1. Ba2Rh2Zn [R-3m, No. 166]: r2SCAN+rVV10 cohesive energy 3.85 eV per atom, density ρ 5.60 g cm⁻³